Computed values

Formula  Symmetry  System  Theory  E_vac − E_VBM [eV]
C6H7BrN2O3Pb (0 0 1) surface  P21/c  terminated by H over 2 H (out of H2N), N (out of H2N), C and C, from the bulk band edges  HSE06  6.2